Task: estimate the r2SCAN result for K4SeSO6 (P3m1).
Answer: conventional cell volume 220.8 Å³ and number of atoms in the cell 12

Q: What does r2SCAN give for HfTaC2 (P4/mmm)?
A: The unit cell volume (4 atoms) is 46.88 Å³.

Task: estimate the r²SCAN+U result for Cd2FeOCl5 (C2/m).
Answer: conventional cell volume (Z = 4) 958.3 Å³

Q: What does MACE-MPA-0 (machine-learned potential) give for AlZn2MgCa (I-4m2)?
A: The unit-cell volume (10 atoms) is 210.1 Å³ and the volume per atom is 21.01 Å³.

Task: estimate the PBEsol result for Zr2HfSiC4 (P3m1).
Answer: volume of the conventional unit cell (8 atoms) 116.3 Å³

Q: What does r2SCAN give for CoSr2O4 (P21/c)?
A: The cell volume V (28 atoms) is 416.9 Å³.

Task: estimate the r²SCAN+rVV10 result for Ga2AgAsSe2 (I-4m2).
Answer: conventional cell volume (Z = 2) 286.4 Å³

Q: What does HSE06 give for TiMn2O5 (Cmc21)?
A: The conventional cell volume is 361.9 Å³ and the number of atoms in the cell is 32.

Q: What does r2SCAN give for FeMn3N (Pm-3m)?
A: The unit cell volume is 59.95 Å³, the number of formula units Z is 1 and the volume per atom is 11.99 Å³.

Task: estimate the PET-OMat-S (machine-learned potential) result for gamma'-molybdenum monocarbide (P63/mmc).
Answer: unit cell volume 83.57 Å³ and number of formula units Z 4

Q: What does PBEsol give for Co2Hf (Fd-3m)?
A: The unit cell volume (24 atoms) is 310.8 Å³ and the volume per atom is 12.95 Å³.

Task: estimate the PBEsol+U result for Cr2NpGe2 (I4/mmm).
Answer: cell volume V 165.4 Å³ and number of formula units Z 2

Q: What does TPSS give for Mo2Al (I4/mmm)?
A: The unit cell volume is 92.67 Å³ and the number of formula units Z is 2.

Q: What does r²SCAN-L give for Pt4Cr3 (I4/mmm)?
A: The conventional cell volume (14 atoms) is 194.4 Å³.

Task: estimate the r²SCAN+rVV10 result for PbSrP2Se6 (P21).
Answer: conventional cell volume (20 atoms) 527.2 Å³

Q: What does r²SCAN+rVV10 give for BiY3P2 (P-3m1)?
A: The unit-cell volume (Z = 1) is 151.1 Å³.